Computed values

compound	symmetry	system	method	remark	result
Ga1 In1 O5 Sr2	Cmc21	-	r2SCAN meta-GGA	-	shear modulus of elasticity 60.7 GPa; Young's modulus 154 GPa; Poisson ratio 0.27; ρ_calc 5.95 g/cm³; bulk modulus (K) 106 GPa; A^U 0.30
Ca2Bi2O5	P-1	-	r2SCAN meta-GGA	-	volume per atom 16.6 A^3/atom
B2 Bi1 Lu1 O6	R-3	Si at the B position	the study of a defect in HSE06 (in r²SCAN+rVV10's lattice)	-	defect acceptor charge transition level (CTL) relative to EV from the HSE06 hybrid functional 3.43 eV; HSE06 trap depth of the deepest defect level, relative to the nearest band edge 1.85 eV; Si donor level below the conduction band minimum (HSE06) 1.85 eV
amorphous TeO2	-	N on O's site, mean over sites, Fermi level at the valence band's top, against N2 molecules and O2 molecules	r2SCAN meta-GGA	the same calculation in HSE06 failed its lab check; a learned potential made the glass	ΔEf (charge state +1) 2.96 eV; ΔEf (charge state 0) 4.40 eV; ΔEf (charge state -1) 5.04 eV
PdNi2	Immm	-	GGA-PBEsol	-	DOS near EF (about ±0.2 eV) 1.625 states/eV per atom; mean Fermi speed 2.493 10⁵ m/s; spin polarization near the Fermi level -80.46 %; highest spin magnetic moment among all atomic sites 0.724 μB
IrSe2F	R3m	at 300 K	r²SCAN+rVV10	-	median group velocity of heat-carrying phonons along the direction of highest thermal conductivity 2.3 km/s; κ-weighted median phonon lifetime for transport along the most conductive direction 20 ps
I6 Pd1 Se2	P-1	-	optB86b-vdW	-	volume per atom 35.4 A^3/atom
Al2 Ge2 O7	C2/c	600 K	r2SCAN meta-GGA	-	wavenumber below which vibrational modes carry 50% of the heat current 62 cm^-1; wavenumber below which vibrational modes carry 90% of the heat current 257 cm^-1
LaHfAu2Ga2	P-6m2	-	r2SCAN meta-GGA	-	R(450 nm) 43 %; R(550 nm) 46 %; R(633 nm) 47 %; R(650 nm) 48 %
Ca4 S1 Sb2	I-42d	-	r2SCAN meta-GGA	signs depend on the cell's orientation	SHG coefficient d14 -3.29 pm/V
tetragonal Sn (110)/tetragonal Bi2OS2 (001)	-	-	r²SCAN+rVV10	this method failed a lab check: work of separation	interfacial work of separation 0.42 J/m^2
Ge1 Mg4 S6	Cc	-	HSE06 hybrid DFT	-	calculated Eg^dir 3.18 eV; calculated Eg^SOC 3.18 eV
Co1 Mn3 V4	Pmmm	-	r²SCAN with spin–orbit coupling	-	cobalt orbital moment m_orb for S ∥ a 0.027 μB
wurtzite BeTe	P63mc	interstitial Be	r²SCAN with HSE06 band edges	-	E_ZPL (electron capture, initial charge +2) 1.69 eV; Franck–Condon shift for electron capture at charge +2 0.80 eV; vertical emission energy for radiative electron capture by the +2 state 0.90 eV; emission linewidth at room temperature for electron capture by the +2 charge state 0.48 eV
CeOBr	P4/nmm	-	r²SCAN+rVV10	-	ρ_calc 6.32 g/cm³
Fe1 Se4 Ta2	C2/m	-	r2SCAN meta-GGA	-	stiffness coefficient c11 134 GPa; stiffness coefficient c12 43.9 GPa; stiffness coefficient c13 43.3 GPa; stiffness coefficient c22 169 GPa; stiffness coefficient c23 63.4 GPa; stiffness coefficient c33 178 GPa
F5 Sr1 Y1	C2/c	Mn at the Y position	r²SCAN with HSE06 band edges	-	E_ZPL (electron capture, initial charge 0) 5.56 eV; Franck–Condon shift for electron capture at charge 0 2.85 eV; mean energy of the phonons coupled to electron capture by a center of charge 0 54 meV; lower bound on the Huang–Rhys factor S for electron capture in charge state 0 52.3; classical nonradiative multiphonon (NMP) barrier for electron capture in charge state 0 0.65 eV; vertical emission energy for radiative electron capture by the 0 state 2.71 eV
potassium triniobate (KNb3O8)	Cmcm	-	r2SCAN meta-GGA	-	bulk modulus B 68 GPa
VIr7	Fm-3m	-	r2SCAN meta-GGA	-	average Bader volume of V 8.6 Å3; average Bader volume of Ir 14.8 Å3
NaLiGa2Se4	I-4	-	GGA-PBEsol	-	min. optical phonon freq. at Γ (imag. as negative) 55.19 cm^-1; ⟨ε∞⟩ 5.735; polarization-averaged long-wavelength refractive index 2.395; linear birefringence (e-ray index minus o-ray index) 0.054
In10Sn4Bi	I4/m	neutral Bi interstitial, 30-atom cell, from the pure elements	HSE06 hybrid DFT	doubtful: it includes the strain energy of another functional's geometry	E_f -0.22 eV
Ga4Al4N7P	Pm	-	r2SCAN meta-GGA	-	a 5.602 angstrom; b lattice parameter 3.235 angstrom; c 10.54 angstrom
Sn1 Ti3(100) surface	I4/mmm	slab thickness = 8.0 Å	r²SCAN+D3(BJ)	-	work function φ 4.10 eV
Er3 Nd1 S6	P21/m	600 K	r2SCAN meta-GGA	-	wavenumber below which vibrational modes carry 50% of the heat current 43 cm^-1; wavenumber below which vibrational modes carry 90% of the heat current 103 cm^-1